Computed values

## sodium thallium yttrium chloride NaTl2YCl6 (R-3, no. 148)
r2SCAN+rVV10 results
average volume per atom: 28 Å3/atom

## BaAu2SiSeS3 (P1, no. 1)
r2SCAN+rVV10 shifted to the HSE06 gap results
refractive index at 589 nm in a direction 33° from the b axis: 2.67
refractive index at 55° from [001] at a wavelength of 589 nm: 2.71
n(589 nm) at 21° from the a axis: 2.78